Simulation summary

With r2SCAN, we obtain for Ti4CoNi3 in Pmma a Co local moment of -1.46 Bohr magnetons. Calculations on Tl₂PuCl₆ in #12 with r²SCAN+U yield a Pu local moment of 3.86 Bohr magnetons. Calculations on Pt2GaCrO8 in Cmmm with r2SCAN yield a Pt local moment of -0.11 Bohr magnetons and a Cr local moment of 1.67 Bohr magnetons. With r²SCAN+U, we obtain for NaScVF₆ in #102 a V local moment of 2.29 Bohr magnetons. With r2SCAN, we obtain for YCo₄Al in #187 an Y local moment of -0.25 Bohr magnetons and an Al local moment of -0.06 Bohr magnetons. Calculations on Cs₄EuBr₆ in #167 with r²SCAN+rVV10 yield a Eu local moment of 6.90 Bohr magnetons.